Calculated properties

Within DFT-r2SCAN, SnAu2SrBa [Cm, monoclinic] is found to have a heat of formation of -0.80 eV per atom.